Computed values

Q: What does r2SCAN+D3 give for BaSr3SbI5 (No. 8)?
A: The conventional cell volume (Z = 2) is 910.2 Å³.